Calculations on triclinic Cs₁₃Nb₂In₆As₁₀ (cesium niobium indium arsenide) (P-1, No. 2) with r2SCAN+rVV10 yield an occupation n_4s per As atom of 1.7, a band center ε_4s − E_VBM of occupied As states of -10.85 eV, an occupation n_4p per As atom of 4.0 and a band center ε_4p − E_VBM of occupied As states of -2.66 eV.
With r2SCAN+rVV10, we obtain for triclinic C₁₃H₁₂F₃N₅ (P-1, No. 2) an occupation n_2p per F atom of 5.1 and a band center ε_2p − E_VBM of occupied F states of -6.24 eV.
With r²SCAN, we obtain for monoclinic Mg₅In₁₂Sn₂ intermetallic (C2/m, No. 12) an occupation n_5s per In atom of 1.3, an EF-referenced center of mass of the occupied In 5s partial DOS of -4.97 eV, an occupation n_5p per In atom of 2.2, an EF-referenced center of mass of the occupied In 5p partial DOS of -3.36 eV, an occupation n_5s per Sn atom of 1.6 and an EF-referenced center of mass of the occupied Sn 5s partial DOS of -6.70 eV.
With r²SCAN, we obtain for tetragonal La₂MnZnN (lanthanum manganese zinc nitride) (P4/mmm, No. 123) an occupation n_5d per La atom of 2.3, an EF-referenced center of mass of the occupied La 5d partial DOS of -1.95 eV, an occupation n_4f per La atom of 0.2, an EF-referenced center of mass of the occupied La 4f partial DOS of -1.75 eV, an occupation n_3d per Mn atom of 5.4 and an EF-referenced center of mass of the occupied Mn 3d partial DOS of -3.09 eV.
Calculations on monoclinic RbGa₃Br₈ (rubidium gallium bromide) (C2/m, No. 12) with r2SCAN+rVV10 yield an occupation n_4p per Rb atom of 6.0, a band center ε_4p − E_VBM of occupied Rb states of -9.74 eV, an occupation n_4s per Ga atom of 1.3, a band center ε_4s − E_VBM of occupied Ga states of -4.74 eV, an occupation n_4p per Ga atom of 1.3 and an occupation n_4p per Br atom of 5.3.
With r2SCAN+U, we obtain for Zn2VO(PO4)2 (I4cm) an occupation n_3d per Zn atom of 9.9, a band center ε_3d − E_VBM of occupied Zn states of -4.95 eV, an occupation n_3d per V atom of 3.0, a band center ε_3d − E_VBM of occupied V states of -2.79 eV, an occupation n_3p per P atom of 1.0 and a band center ε_3p − E_VBM of occupied P states of -6.30 eV.
Calculations on Sc4Bi3Se (Cmmm) with r2SCAN+rVV10 yield an occupation n_4p per Se atom of 4.8 and an EF-referenced center of mass of the occupied Se 4p partial DOS of -4.86 eV.
Calculations on monoclinic Rb(NH₃)₂Se (C2/c, No. 15) with r2SCAN+rVV10 yield an occupation n_4p per Se atom of 4.7 and an EF-referenced center of mass of the occupied Se 4p partial DOS of -2.12 eV.
Calculations on trigonal ZrCu₂As₂ (zirconium copper arsenide) (P-3m1, No. 164) with r²SCAN yield an occupation n_4p per As atom of 4.1 and an EF-referenced center of mass of the occupied As 4p partial DOS of -4.25 eV.
Calculations on monoclinic NbMoSi₄ (niobium molybdenum silicide) (P2, No. 3) with r²SCAN yield an occupation n_4d per Nb atom of 4.7, an EF-referenced center of mass of the occupied Nb 4d partial DOS of -3.02 eV, an occupation n_4d per Mo atom of 5.6, an EF-referenced center of mass of the occupied Mo 4d partial DOS of -3.11 eV, an occupation n_3p per Si atom of 2.6 and an EF-referenced center of mass of the occupied Si 3p partial DOS of -4.66 eV.
Calculations on monoclinic Tl₃MnSb₂Se₆ (C2/m, No. 12) with r2SCAN+rVV10 yield an occupation n_6s per Tl atom of 1.8, an EF-referenced center of mass of the occupied Tl 6s partial DOS of -4.88 eV, an occupation n_6p per Tl atom of 1.1, an occupation n_3d per Mn atom of 5.3, an EF-referenced center of mass of the occupied Mn 3d partial DOS of -3.10 eV and an occupation n_5s per Sb atom of 1.9.
With r2SCAN+rVV10, we obtain for MgSe (I4/m) an occupation n_4p per Se atom of 5.4 and a band center ε_4p − E_VBM of occupied Se states of -1.31 eV.
Calculations on orthorhombic Ba₃ThTe₇ (barium thorium telluride) (Imm2, No. 44) with r2SCAN+rVV10 yield an occupation n_5p per Ba atom of 6.0, a band center ε_5p − E_VBM of occupied Ba states of -12.99 eV, an occupation n_6d per Th atom of 2.5, an occupation n_5f per Th atom of 0.6, a band center ε_5f − E_VBM of occupied Th states of -1.02 eV and an occupation n_5s per Te atom of 1.8.
With r²SCAN, we obtain for orthorhombic YPdSn₃ intermetallic (Cmmm, No. 65) an occupation n_4d per Y atom of 2.0, an EF-referenced center of mass of the occupied Y 4d partial DOS of -2.20 eV, an occupation n_4d per Pd atom of 9.3, an EF-referenced center of mass of the occupied Pd 4d partial DOS of -4.09 eV, an occupation n_5s per Sn atom of 1.4 and an EF-referenced center of mass of the occupied Sn 5s partial DOS of -8.00 eV.
With r²SCAN, we obtain for hexagonal Ti₂Mn₁₂P₇ (titanium manganese phosphide) (P-6, No. 174) an occupation n_3d per Ti atom of 3.0, an EF-referenced center of mass of the occupied Ti 3d partial DOS of -2.26 eV, an occupation n_3d per Mn atom of 5.9, an EF-referenced center of mass of the occupied Mn 3d partial DOS of -2.53 eV, an occupation n_3p per P atom of 3.9 and an EF-referenced center of mass of the occupied P 3p partial DOS of -5.19 eV.
Calculations on beta-Cd₃TeO₆ with r²SCAN yield an occupation n_2p per O atom of 5.2 and a band center ε_2p − E_VBM of occupied O states of -2.42 eV.